1. δ-yttrium sulfide: rev-vdW-DF2 unit cell volume 705.6 Å³, number of formula units Z 6